DFT results

formula	symmetry	functional	remark	result
FeCu2Al3	P4/mmm, #123	r²SCAN	-	Fe–Al nearest-neighbor distance 2.45 angstrom; Cu–Al nearest-neighbor distance 2.56 angstrom
Ag2MgSnS4	I-4, #82	r2SCAN+SOC	The undoped crystal's own electrons and holes change the coefficient by 10 μV/K or more up to 10¹⁸ per cm³ at 900 K, and the second set's often at heavier doping and lower temperature too. Those values hang on the gap, and on giving electrons and holes the same relaxation time. r2SCAN usually makes a gap too narrow. HSE06 gives these bands a gap of 1.94 eV	undoped thermopower S at 900 K with relaxation time inversely proportional to the DOS -682 uV/K
orthorhombic SiS2	Ibam	rVV10	-	lowest Γ-point phonon frequency excluding acoustic modes (imaginary reported as negative) 82.02 cm^-1
Sr2NdCu2GaO7	Ima2, #46	r2SCAN+U	4f levels left out	ΔE_hull 0.0 meV/atom; density 6.02 g/cm³; total magnetic moment without the 4f contribution 0.00 μB per formula unit